According to r2SCAN with HSE06 band edges, P replacing S in GeS₂ (space group I4̄2d, No. 122) has a PL FWHM (300 K, hole capture, initial charge -1) of 0.34 eV.

At the r2SCAN+rVV10 level, monolayer PdSe2 on IrTe2 shows an unrelaxed interfacial cleavage energy of 0.342 J m-2, an interface distance d of 3.08 Å and a contact work function of 5.14 eV.

According to DFT-r2SCAN, Sr₄Th₃UN₈ (space group R3̄m, No. 166) has a density of states at the Fermi energy of 0.32 per eV per atom.

According to DFT-r2SCAN, a complex of Cl replacing Te and Cl replacing Te in sphalerite-type CdTe has a pair binding energy for (Cl(Te)–Cl(Te))[2+] from Cl(Te)[+] + Cl(Te)[+] (energy cost of separating the pair) of -0.24 eV.

At the r2SCAN+U level, Cs₃WCl₂F₆ (space group C2/m, No. 12) shows a hole effective mass along [001] of 42 m_e.

According to DFT-r2SCAN, VWPd₄ (space group P4/mmm, No. 123) has an elastic constant C11 of 362 GPa, an elastic constant C12 of 86.8 GPa, an elastic constant C13 of 147 GPa, an elastic constant C33 of 294 GPa, an elastic constant C44 of 102 GPa and an elastic constant C66 of 40.4 GPa.

At the DFT-r2SCAN level, GaInF₄ (space group C2/c, No. 15) shows a volume per atom of 14.2 Å³ per atom.

According to DFT-PBEsol, CaCu2SiS4 (space group I-42m) (on the lattice of SrCu2SiS4) has a static dielectric constant ε_0 of 14.1.

At the DFT-r2SCAN level, KSrYWO₆ (space group F4̄3m, No. 216) shows a zz component of the K electric-field-gradient tensor in its principal axis system of 0.00 ×10²¹ V/m², a zz component of the Sr electric-field-gradient tensor in its principal axis system of 0.00 ×10²¹ V/m², a zz component of the Y electric-field-gradient tensor in its principal axis system of 0.00 ×10²¹ V/m², a zz component of the W electric-field-gradient tensor in its principal axis system of 0.00 ×10²¹ V/m², a zz component of the O electric-field-gradient tensor in its principal axis system of -1.55 ×10²¹ V/m² and a η of the EFG at O of 0.81.

According to r2SCAN+rVV10, a-Si₀.₆B₀.₄OxNy (N/(N+O) = 0.5) (remark: a learned potential made the glass) has a mean Born effective charge (BEC) on boron atoms of 2.06 e, a mean Born effective charge (BEC) on nitrogen atoms of -2.07 e, a mean Born effective charge (BEC) on oxygen atoms of -1.76 e and a mean Born effective charge (BEC) on silicon atoms of 3.23 e.

According to r2SCAN+rVV10, NaTl₂MgBr₅ (space group Cmc2₁, No. 36) has a zz component of the Na electric-field-gradient tensor in its principal axis system of -1.12 ×10²¹ V/m², a η of the EFG at Na of 0.51, a magnitude of C_Q(Na) of 2.83 MHz, a highest Na NQR frequency of 1.47 MHz, a zz component of the Mg electric-field-gradient tensor in its principal axis system of 0.40 ×10²¹ V/m² and a η of the EFG at Mg of 0.69.

At the DFT-r2SCAN level, CuMgP₄O₁₂ (space group C2/c, No. 15) (for T = 600 K) shows a κ_L along a in a single 100 nm grain of 1.3 W m⁻¹ K⁻¹, a lattice contribution to the thermal conductivity along b within one grain of size 100 nm of 1.4 W m⁻¹ K⁻¹ and a lattice contribution to the thermal conductivity along c within one grain of size 100 nm of 1.4 W m⁻¹ K⁻¹.

According to DFT-r2SCAN, columbite-type MgV₂O₆ (space group Pbcn, No. 60) has a magnitude of C_Q(V) of 5.67 MHz and a highest V NQR frequency of 1.19 MHz.

According to DFT-r2SCAN, Ti₄Mn₃Ru (space group P4/mmm, No. 123) has a shear modulus of elasticity of 73.8 GPa, an E-modulus of 183 GPa, a Poisson's coefficient ν of 0.24, a ρ of 6.79 g/cm3, a bulk modulus under hydrostatic loading of 119 GPa and a universal anisotropy index (5G_V/G_R + K_V/K_R − 6) of 0.23.

At the GLLB-SC level, CdHgZn₂Te₄ (space group Pm, No. 6) shows a harmonic mean of the directional hole effective masses of 0.158 m_e.

According to DFT-r2SCAN, Nd2Cu2Cd (space group P4/mbm) has an elastic constant C11 of 83.2 GPa, an elastic constant C12 of 56.7 GPa, an elastic constant C13 of 58.8 GPa, an elastic constant C33 of 76.0 GPa, an elastic constant C44 of 23.7 GPa and an elastic constant C66 of 25.1 GPa.

At the DFT-r2SCAN level, Cs₂RbIF₆ (space group P1̄, No. 2) shows a theoretical minimum direct energy gap of 3.72 eV and a theoretical E_gap with SO coupling of 3.44 eV.

At the DFT-HSE06 level, Al replacing Mg in MgCd₂Te₃ (space group Cc, No. 9) shows a (+/0) level relative to the valence band maximum of 2.12 eV and a (+/0) level's depth below the conduction band minimum of 0.02 eV.

According to DFT-r2SCAN, TbCoSn₂ (space group P1̄, No. 2) has a volume per atom of 22.1 Å³ per atom.

According to DFT-HSE06, Cd₃HgS₄ (space group Pmn2₁, No. 31) has an E_form of -0.61 eV atom⁻¹.

At the DFT-r2SCAN level, LaZn2Al2 (space group I4/mmm) (remark: metallic, and in good metals electrons carry most of the heat) shows a Wiedemann–Franz electronic thermal conductivity at 300 K of 53 W m⁻¹ K⁻¹, a Pugh's ductility index (B/G) of 1.48, a compressional wave velocity of 5.31 km s⁻¹, a transverse sound velocity of 3.17 km s⁻¹, an average acoustic velocity of 3.50 km s⁻¹, a θ_D of 386 K and a minimum lattice thermal conductivity of 0.89 W m⁻¹ K⁻¹.

According to r2SCAN+rVV10 with HSE06 band edges, Pb replacing Bi in BaBi₂O₄ (space group C2/m, No. 12) (Wyckoff position 4i (0.1, 0, 0.81), at the chemical potential limit that most favours the defect) has a defect formation energy at the valence band maximum (q = +1) of 0.65 eV, a defect formation energy at the valence band maximum (q = 0) of 1.29 eV and a defect formation energy at the valence band maximum (q = -1) of 2.33 eV.

According to CHGNet 0.3.0+D3(BJ) (machine-learned potential), Al2Te3 (space group I41md) (+3.6% uniaxial strain along [110], other dimensions held) has a strain energy of 3.295 meV/atom and a longitudinal stress in uniaxial tension (+) or compression (−) of 0.948 GPa.

According to r2SCAN with HSE06 band edges, N on O's site in NaZnPO4 (space group P21/c) (site 4e at 0.31 0.64 0.09) has a zero-phonon line (ZPL) for hole capture at q = -1 of 2.97 eV, a reorganisation energy λ for hole capture by a centre of charge -1 of 1.21 eV, a mean phonon energy ħω for hole capture at q = -1 of 74 meV, a Huang–Rhys factor (lower bound) for hole capture in the -1 charge state of 16.4 and a peak photon energy emitted if hole capture by the -1 charge state is radiative of 1.76 eV.